Computed values

- CsCl-type AuMg: EAM (force field) cell volume 38.17 Å³, number of atoms in the cell 2
- cadmium(II) oxide (#176): r2SCAN meta-GGA volume of the unit cell 239.1 Å³, number of formula units Z 6
- MgZn7O8 (F-43m): r2SCAN meta-GGA volume of the unit cell 755.2 Å³, number of formula units Z 4
- Ni2AgCu2Al5 (#12): DFT (PBEsol) cell volume V 277.3 Å³, number of formula units Z 2, volume per atom 13.86 Å³
- EuMg2Ag (#63): HSE06 hybrid DFT unit cell volume (16 atoms) 427.0 Å³
- ordered Zr3Sn0.5Si0.5 (#200): r2SCAN meta-GGA volume of the unit cell (8 atoms) 169.9 Å³
- ordered Sn0.2Ge0.8 (#160): r2SCAN meta-GGA volume of the unit cell (hexagonal axes) 757.3 Å³, number of atoms in the cell 30
- niobium monoselenide (#11): r2SCAN+rVV10 unit cell volume (32 atoms) 644.5 Å³, volume per atom 20.14 Å³
- Pd2AgGa (#123): r2SCAN+SOC unit cell volume 60.78 Å³, number of formula units Z 1
- In2Al2P3Sb (#8): r2SCAN meta-GGA unit cell volume 398.4 Å³, number of formula units Z 2
- WMo3S3Se5 (#156): PBE+D3(BJ) cell volume (12 atoms) 225.2 Å³, volume per atom 18.77 Å³
- Li3MgSc4Pt4 (#2): DFT (PBEsol) unit cell volume 204.6 Å³, number of formula units Z 1
- SrPd3As2 (#12): r2SCAN meta-GGA volume of the conventional unit cell 458.6 Å³, number of atoms in the cell 24
- Pt5Au (#123): r2SCAN meta-GGA cell volume V 93.85 Å³, number of atoms in the cell 6
- TaAl2 (#123): r2SCAN meta-GGA cell volume 63.34 Å³, number of formula units Z 1
- In2TaAsO8 (#65): HSE06 hybrid DFT unit cell volume (24 atoms) 278.1 Å³
- NbAsTe (#12): DFT (PBEsol) unit cell volume 247.0 Å³, number of atoms in the cell 12
- Rb2GdScO4 (Pnnm): r2SCAN+rVV10 unit cell volume 254.7 Å³, number of formula units Z 2
- Ba3As14 (#14): r2SCAN+rVV10 unit cell volume 946.6 Å³, number of formula units Z 2, volume per atom 27.84 Å³
- TiMoSi3C5 (#156): r2SCAN meta-GGA unit cell volume (10 atoms) 114.1 Å³, volume per atom 11.41 Å³
- NiSnO3 (Pna21): HSE06 hybrid DFT unit-cell volume 212.0 Å³, number of atoms in the cell 20
- Cs2Be2Br5Cl (#8): r2SCAN meta-GGA volume of the conventional unit cell 666.3 Å³, number of formula units Z 2
- AlB2-type magnesium diboride: vdW-DF-cx unit cell volume (3 atoms) 29.25 Å³
- Y4Si2BrCl3 (P3m1): HSEsol volume of the unit cell (10 atoms) 273.7 Å³, volume per atom 27.37 Å³
- Tl2CuFeCl6 (#225): r2SCAN+U+rVV10 volume of the conventional unit cell (40 atoms) 917.2 Å³
- Co2Ni5Pd5 (#12): r2SCAN meta-GGA cell volume 301.7 Å³, number of formula units Z 2, volume per atom 12.57 Å³
- Li2RhGa (F-43m): SCAN conventional cell volume (16 atoms) 207.7 Å³
- Cu3PO4 (P-3m1): r2SCAN meta-GGA unit cell volume (Z = 2) 181.8 Å³
- CaMgHf3C2O3 (#160): r2SCAN meta-GGA cell volume V (hexagonal axes, 30 atoms) 362.4 Å³
- ordered SnS1.25Se0.75 (#6): MACE-MPA-0+D3(BJ) (machine-learned potential) volume of the conventional unit cell (12 atoms) 281.2 Å³
- Mg5Au3 (#65): DFT (PBEsol) unit cell volume 289.4 Å³, number of atoms in the cell 16, volume per atom 18.09 Å³
- InAlTe3 (#36): SevenNet-l3i5+D3(BJ) (machine-learned potential) cell volume 631.8 Å³, number of atoms in the cell 20